Simulation summary

Compound & Symmetry & Case & Method & Remark & Formation energy with the Fermi level at midgap [eV] \\
\hline
AgGaS4Si & I-4 & Ga antisite on the Ag site (GaAg), growth conditions most conducive to defect formation & r2SCAN with HSE06 band edges & - & 1.69 \\
Hg2Ge2AsP3 & C2 & O on As's site, in the growth that favours it most & r2SCAN with HSE06 band edges & - & 1.59 \\
AgAuSe3Te & P21/m & O incorporated on the Se sublattice (OSe), Wyckoff position 4f (0.06, 0.01, 0.29), growth conditions most favorable for the defect & r2SCAN+rVV10 with HSE06 band edges & - & 1.68 \\
CaGeO3 garnet & - & native Ca interstitial (Ca_i), growth conditions most conducive to defect formation & r2SCAN with HSE06 band edges & - & 3.45 \\
O6Se2Ti & P21/c & Ta incorporated on the Ti sublattice (TaTi), growth conditions most conducive to defect formation & r2SCAN with HSE06 band edges & further charges may be stable & -0.30 \\
BaLa2O5Pt & P4/mbm & La antisite on the Pt site (LaPt), growth conditions most conducive to defect formation & r2SCAN with HSE06 band edges & further charges may be stable & 2.71 \\
Cu2HfTe3 & C2/m & interstitial H, in the growth that favours it most & r2SCAN with HSE06 band edges & - & 1.62 \\
AlAs8Ga7 & F-43m & C incorporated on the As sublattice (CAs), 16e site at (0.38, 0.38, 0.38), most favorable growth conditions for the defect & r2SCAN with HSE06 band edges & - & 1.38 \\
AgLa2OP2 & C2/m & H at an interstitial site (H_i), growth conditions most conducive to defect formation & r2SCAN with HSE06 band edges & - & 1.50 \\
BaHgSe2 & Pmc21 & Ba vacancy, site 2a at 0 0.39 0.32, in the growth that favours it most & r2SCAN+rVV10 with HSE06 band edges & - & 1.48 \\
FSTb & P4/nmm & F vacancy (VF), growth conditions most conducive to defect formation & r2SCAN with HSE06 band edges & - & -0.29 \\
zircon-type O4ScV & - & vanadium vacancy (Vac_V), growth conditions most conducive to defect formation & r2SCAN with HSE06 band edges & further charges may be stable & 5.74 \\